{"formula": "Cs2Li2Pt3Ga4", "sg": "P-3m1", "xc": "PBE", "magnetic moment [μB/formula unit]": 0.00}
{"formula": "CeRhPO", "sg": "P4/nmm, no. 129", "xc": "r2SCAN", "magnetic moment [μB/formula unit]": 0.00}
{"formula": "CoPd7Si2", "sg": "I4/mmm, no. 139", "xc": "r2SCAN", "remark": "another spin order may be lower", "magnetic moment [μB/formula unit]": 2.56}
{"formula": "CrNi6Ge", "sg": "P4/mmm, no. 123", "xc": "PBEsol", "remark": "another spin order may be lower", "magnetic moment [μB/formula unit]": 1.8}